First-principles data

| Compound | Space group | System | Functional | Result |
|---|---|---|---|---|
| La3MoO6 | No. 148 | calculated at 600 K | r²SCAN+U | phononic part of the thermal conductivity 3.5 W m-1 K-1; κL (isotopically pure) 3.5 W m-1 K-1; κ_lat (grain size 100 nm) 2.5 W m-1 K-1; lattice thermal diffusivity αL 1.4 mm²/s; isochoric heat capacity Cv 2.40 MJ/(m³ K); heat-capacity-weighted relative anharmonic linewidth (% of phonon frequency) 4.5 |
| C22H14O3 | No. 9 | - | r²SCAN+rVV10 | mean atoms-in-molecules (AIM) charge on C 0.11 e; mean atoms-in-molecules (AIM) charge on O -1.18 e |